First-principles data

Crystal	Space group	Functional	Result
Y4Ni3Sn	Pmm2	r2SCAN	Y 4d electron count per atom (filled states) 2.1; EF-referenced center of mass of the occupied Y 4d partial DOS -1.89 eV; Ni 3d electron count per atom (filled states) 8.9; EF-referenced center of mass of the occupied Ni 3d partial DOS -1.80 eV; Sn 5s electron count per atom (filled states) 1.3; EF-referenced center of mass of the occupied Sn 5s partial DOS -7.82 eV
TaMo10	C2/m	r2SCAN	Ta 5d electron count per atom (filled states) 3.9; EF-referenced center of mass of the occupied Ta 5d partial DOS -2.70 eV; Mo 4d electron count per atom (filled states) 5.2; EF-referenced center of mass of the occupied Mo 4d partial DOS -2.86 eV
UVB4	Pbam	r2SCAN	U 6d electron count per atom (filled states) 2.8; EF-referenced center of mass of the occupied U 6d partial DOS -4.05 eV; U 5f electron count per atom (filled states) 2.8; EF-referenced center of mass of the occupied U 5f partial DOS -1.01 eV; V 3d electron count per atom (filled states) 3.7; EF-referenced center of mass of the occupied V 3d partial DOS -2.22 eV
C15H14CuIN6O2	P-1	r2SCAN+rVV10	N 2p electron count per atom (filled states) 2.6; occupied N 2p band center relative to the valence band maximum -6.01 eV; H 1s electron count per atom (filled states) 0.6; occupied H 1s band center relative to the valence band maximum -6.90 eV; I 5p electron count per atom (filled states) 5.6; occupied I 5p band center relative to the valence band maximum -2.22 eV
MnRhPdAl	I-4m2	r2SCAN	Mn 3d electron count per atom (filled states) 5.5; EF-referenced center of mass of the occupied Mn 3d partial DOS -3.29 eV; Rh 4d electron count per atom (filled states) 8.5; EF-referenced center of mass of the occupied Rh 4d partial DOS -2.87 eV; Pd 4d electron count per atom (filled states) 9.3; EF-referenced center of mass of the occupied Pd 4d partial DOS -4.02 eV
WFeB2	Amm2	r2SCAN	W 5d electron count per atom (filled states) 5.0; EF-referenced center of mass of the occupied W 5d partial DOS -4.18 eV; Fe 3d electron count per atom (filled states) 6.7; EF-referenced center of mass of the occupied Fe 3d partial DOS -3.24 eV; B 2p electron count per atom (filled states) 2.6; EF-referenced center of mass of the occupied B 2p partial DOS -5.81 eV
Tl3Ce3US8	R-3m	r2SCAN+rVV10	Tl 6s electron count per atom (filled states) 1.9; occupied Tl 6s band center relative to the valence band maximum -5.17 eV; Tl 6p electron count per atom (filled states) 0.9; Ce 5d electron count per atom (filled states) 1.7; Ce 4f electron count per atom (filled states) 1.2; occupied Ce 4f band center relative to the valence band maximum -0.31 eV
TmRu4B4	I4_1/acd	r2SCAN	Tm 5d electron count per atom (filled states) 1.9; EF-referenced center of mass of the occupied Tm 5d partial DOS -3.02 eV; Ru 4d electron count per atom (filled states) 7.2; EF-referenced center of mass of the occupied Ru 4d partial DOS -2.87 eV; B 2p electron count per atom (filled states) 2.4; EF-referenced center of mass of the occupied B 2p partial DOS -4.31 eV